First-principles data

optPBE-vdW gives monoclinic Sn2HgZnCu4Se6Te2 (Cm, #8) a unit cell volume of 851.9 Å³ and a number of atoms in the cell of 32.
DFT-LDA predicts that InGaO3 (R3c) has a volume of the conventional unit cell (hexagonal axes, 30 atoms) of 324.3 Å³.
HSE06+D3(BJ) predicts that monoclinic As3PTe6 (Pm, #6) (remark: doubtful: the cells may differ in a second way, such as a distortion that only some of them made, so their differences needn't come from the stated change) has a unit cell volume of 256.2 Å³ and a number of atoms in the cell of 10.
B3LYP predicts that SmPO4 (P21/c) has a cell volume V (Z = 4) of 294.0 Å³.